Formula & Space group & System & Theory & Lattice strain perpendicular to the (0001) planes [%] \\
\hline
ZrTi2Pt3Si3 & P3m1 & -2% (0001) biaxial strain & r²SCAN & 1.673 \\